{"compound": "Na3VO4", "space_group": "I-43m", "method": "r2SCAN", "unit cell volume [Å³]": 200.6, "number of formula units Z": 2}
{"compound": "B7NP6", "space_group": "R3", "method": "GFN1-xTB (tight binding)", "unit cell volume (hexagonal axes, Z = 3) [Å³]": 458.6}
{"compound": "Sr3La2O5Te", "space_group": "P4/mmm", "method": "PBEsol", "unit cell volume [Å³]": 239.7, "number of atoms in the cell": 11}
{"compound": "Ba6Sr8Ni", "space_group": "R-3", "method": "MACE-MPA-0 (machine-learned potential)", "unit cell volume (hexagonal axes, Z = 3) [Å³]": 2451}
{"compound": "CdHgS2", "space_group": "R-3m", "method": "PBEsol", "unit cell volume (hexagonal axes) [Å³]": 311.0, "number of formula units Z": 3}
{"compound": "Mn2V2Cr3Ru", "space_group": "Pmmm", "method": "PBEsol", "remark": "doubtful", "unit cell volume [Å³]": 94.54, "number of atoms in the cell": 8}
{"compound": "alpha-Al2O3", "method": "vdW-DF3-opt2", "unit cell volume (hexagonal axes, Z = 6) [Å³]": 258.9}
{"compound": "H-phase Ti2CS", "method": "HSEsol", "volume of the unit cell (8 atoms) [Å³]": 95.52, "volume per atom [Å³]": 11.94}
{"compound": "La2Sc3In4", "space_group": "P2_1/c", "method": "r2SCAN", "unit cell volume (18 atoms) [Å³]": 496.3}
{"compound": "RbKCa2Sb2", "space_group": "P4mm", "method": "HSE06", "volume of the conventional unit cell (6 atoms) [Å³]": 242.4}
{"compound": "Sr3TiSiO7", "space_group": "I4mm", "method": "r²SCAN+rVV10", "volume of the unit cell [Å³]": 286.8, "number of formula units Z": 2}
{"compound": "CoMn3", "space_group": "P4/nmm", "method": "LDA", "unit cell volume [Å³]": 79.56, "number of formula units Z": 2, "volume per atom [Å³]": 9.945}
{"compound": "rutile ZnF2", "space_group": "P42/mnm", "method": "PET-OMat-S (machine-learned potential)", "volume of the conventional unit cell (Z = 2) [Å³]": 73.38}
{"compound": "MoFeIn", "space_group": "I4mm", "method": "RPBE", "cell volume (6 atoms) [Å³]": 98.21}
{"compound": "Ba3CrNiO6", "space_group": "R-3c", "method": "PBE+U", "volume of the conventional unit cell (hexagonal axes, 66 atoms) [Å³]": 1005, "volume per atom [Å³]": 15.22}
{"compound": "TiO2", "space_group": "Pnma", "method": "PBE", "volume of the conventional unit cell [Å³]": 203.9, "number of formula units Z": 4}
{"compound": "HgBiSb", "space_group": "P3m1", "method": "mBEEF", "cell volume V [Å³]": 90.73, "number of atoms in the cell": 3}
{"compound": "Cd3SnTe4", "space_group": "I-42m", "method": "PBEsol", "unit cell volume (16 atoms) [Å³]": 588.0}
{"compound": "Sr3Ti3O8", "space_group": "Cmmm", "method": "r2SCAN", "unit cell volume [Å³]": 357.8, "number of formula units Z": 2}
{"compound": "Hf2Fe2IrRhAlIn", "space_group": "I212121", "method": "PBEsol", "unit cell volume [Å³]": 476.7, "number of formula units Z": 4}
{"compound": "B3P2Sb", "space_group": "Imm2", "method": "PET-OMat-S (machine-learned potential)", "cell volume (12 atoms) [Å³]": 163.7}
{"compound": "SrLa6OsI12", "space_group": "R-3", "method": "r²SCAN+rVV10", "unit cell volume (hexagonal axes, 60 atoms) [Å³]": 2531}
{"compound": "Ba7AlBi2O2", "space_group": "I4/mmm", "method": "MACE-MPA-0 (machine-learned potential)", "unit cell volume [Å³]": 864.0, "number of atoms in the cell": 24, "volume per atom [Å³]": 36.00}
{"compound": "fluorite-type CoSi2", "space_group": "Fm-3m", "method": "LDA", "cell volume V [Å³]": 147.7, "number of atoms in the cell": 12}
{"compound": "NiZrO3", "space_group": "R-3", "method": "r2SCAN", "unit cell volume (hexagonal axes) [Å³]": 340.6, "number of atoms in the cell": 30}
{"compound": "NdCd6", "space_group": "P4/mmm", "method": "r2SCAN", "cell volume [Å³]": 172.7, "number of atoms in the cell": 7}
{"compound": "Mo5Ir4Rh", "space_group": "P4/mmm", "method": "PET-OMAD-S (machine-learned potential)", "volume of the unit cell (Z = 1) [Å³]": 144.8}
{"compound": "CaAc2S4", "space_group": "I-42d", "method": "r2SCAN", "volume of the unit cell (Z = 4) [Å³]": 714.3}
{"compound": "CsRbK2OI2", "space_group": "I4mm", "method": "HSE06", "cell volume V [Å³]": 553.8, "number of atoms in the cell": 14}
{"compound": "AuIn", "space_group": "P6_3/mmc", "method": "LDA", "unit cell volume (4 atoms) [Å³]": 85.02}
{"compound": "Cr4Zn2CS", "space_group": "P-3m1", "method": "r2SCAN", "remark": "not the ground state; doubtful: it relaxed to a cell whose proportions differ from the given one's by over 8%", "unit cell volume [Å³]": 105.6, "number of formula units Z": 1, "volume per atom [Å³]": 13.20}
{"compound": "C6H11O5N", "space_group": "P1", "method": "r²SCAN+rVV10", "unit-cell volume (23 atoms) [Å³]": 180.3}